First-principles data

* AgAlTeS [I212121]: DFT (r2SCAN) (remark: signs depend on the cell's orientation) second-harmonic coefficient (d14) -11.6 pm/V